| Formula | Symmetry | Case | Theory | Calculated band gap Eg [eV] |
|---|---|---|---|---|
| monoclinic C₃₄H₂₈N₄ | C2/m | under 3 GPa | r2SCANh | 1.52 |